First-principles data

Formula  Method  Remark  Hole barrier [eV]
a-ZrO2 with a largely disordered CdLu overlayer, with 2 O/nm² at the interface  r2SCAN with HSE06 band edges  a learned potential made the glass; doubtful  4.436
a-Al2O3 with a Pt3Al overlayer  r2SCAN with HSE06 band edges  a learned potential made the glass; doubtful  3.37
a-Y0.7Nb0.3O1.8 gate dielectric on 4H-SiC  r2SCAN with hybrid band edges  a learned potential made the glass  2.484
Ni3Be on amorphous ZrO2  r2SCAN with HSE06 band edges  a learned potential made the glass; doubtful  3.56
a-HfO2 with a Be3Mg overlayer  r2SCAN with HSE06 band edges  a learned potential made the glass; doubtful  4.547
a-ZrO1.71N0.19 gate dielectric on 4H-SiC  r2SCAN with hybrid band edges  a learned potential made the glass  1.586
Au(111)/Bi2O2Te(101) Schottky contact, fit 3  r2SCAN+rVV10 with HSE06 band edges  this method failed a lab check: a barrier's change between two metals on one substrate  0.639
a-Al0.9Ba0.1O1.05N0.26 gate dielectric on GaN  r2SCAN with hybrid band edges  a learned potential made the glass  -0.152
a-Al2O3 with a W3Ir overlayer  r2SCAN with HSE06 band edges  a learned potential made the glass; doubtful  4.16
amorphous Al0.8Sc0.2O0.91N0.39 on GaN  r2SCAN with hybrid band edges  a learned potential made the glass  0.466
a-ZrO2 with a crystalline Hf overlayer, with 2 O/nm² at the interface  r2SCAN with HSE06 band edges  a learned potential made the glass; doubtful  4.289
crystalline NbN on amorphous HfO2 with 7 O/nm² between them  r2SCAN with HSE06 band edges  a learned potential made the glass; doubtful  2.716